Simulation summary

compound, space group, functional, result
Ba3Cu6Sn2Sb4, I4/mmm, r²SCAN, cell volume V 708.3 Å³; number of formula units Z 2; volume per atom 23.61 Å³
TiSi2, Fm-3m, PBE, unit cell volume 210.0 Å³; number of formula units Z 4
LuPd2Ge2, I4/mmm, PBEsol, conventional cell volume 174.6 Å³; number of formula units Z 2
Al6PAs5, P-4m2, r²SCAN, conventional cell volume (Z = 1) 269.7 Å³
Zr2CuGa3, R-3m, PET-OMat-S (machine-learned potential), "unit cell volume (hexagonal axes, Z = 3) 301.8 Å³; volume per atom 16.77 Å³"
Ca2ScIn3O8, Cm, r²SCAN, volume of the unit cell 348.5 Å³; number of atoms in the cell 28
In3AlAs4, Pm, rMS-RPBEl, cell volume V 220.7 Å³; number of formula units Z 1; volume per atom 27.58 Å³
Li6Pb4TaNbN8, C2, PBEsol, unit-cell volume 577.9 Å³; number of formula units Z 2; volume per atom 14.45 Å³
PtAu3, R-3m, PBEsol, conventional cell volume (hexagonal axes) 197.0 Å³; number of atoms in the cell 12
BaSr2S3, C2/c, r²SCAN+D3(BJ)+SOC, cell volume V (24 atoms) 695.7 Å³; volume per atom 28.99 Å³
SrFeN3, Cmcm, r²SCAN, unit-cell volume (Z = 4) 276.2 Å³
Pr2Ag2O5, C2/m, PBEsol, unit-cell volume 245.9 Å³; number of atoms in the cell 18
KPbBr3, Pnma, r²SCAN, volume of the conventional unit cell 672.8 Å³; number of formula units Z 4
Ag2GaAlO4, P-3m1, r²SCAN, cell volume (8 atoms) 92.00 Å³
HfTiNb2O8, Cm, r²SCAN, volume of the conventional unit cell 300.9 Å³; number of formula units Z 2
Sc3PtAl3Si2, P-62m, r²SCAN, unit cell volume (Z = 1) 153.8 Å³; volume per atom 17.09 Å³
La2Au, R-3m, PET-OMat-S (machine-learned potential), "volume of the unit cell (hexagonal axes, Z = 3) 302.6 Å³"
orthorhombic BaI2, Pnma, vdW-DF3-opt2, volume of the conventional unit cell 491.8 Å³; number of atoms in the cell 12
MoCr5, C2/m, PET-OMat-S (machine-learned potential), unit-cell volume 148.1 Å³; number of atoms in the cell 12; volume per atom 12.34 Å³
CsCu2I3, Cmcm, WC, volume of the conventional unit cell 798.6 Å³; number of formula units Z 4; volume per atom 33.28 Å³
LiCu4B10C10N10I5, P1, r²SCAN+rVV10, volume of the unit cell (80 atoms) 1118 Å³
Mg4TeSSe2, Pm, MACE-MPA-0 (machine-learned potential), unit-cell volume 223.1 Å³; number of atoms in the cell 8
Pb2TiNbO6, P4/mmm, PBEsol, cell volume V 126.4 Å³; number of formula units Z 1
Sc3Ag2, P4/mmm, r²SCAN, cell volume (Z = 2) 210.5 Å³
Hg2SnGeP4, I-4, PBEsol, volume of the unit cell 376.7 Å³; number of formula units Z 2
Ge3Si3N8, Cc, CHGNet 0.3.0 (machine-learned potential), cell volume V 656.5 Å³; number of formula units Z 4
Ni2SnP, Pnma, r²SCAN, unit cell volume 232.0 Å³; number of formula units Z 4
InSc2N3, P3m1, MACE-MPA-0 (machine-learned potential), unit cell volume (Z = 1) 90.91 Å³; volume per atom 15.15 Å³
T′-Nd2CuO4, I4/mmm, MACE-MPA-0 (machine-learned potential), volume of the conventional unit cell (Z = 2) 195.3 Å³
NiPd3, P4/nmm, PBEsol, cell volume (8 atoms) 108.4 Å³
MgAs2S4, C2/m, r²SCAN+rVV10, unit-cell volume (Z = 2) 303.0 Å³
LaAu, Cmcm, vdW-DF, unit cell volume 229.3 Å³; number of atoms in the cell 8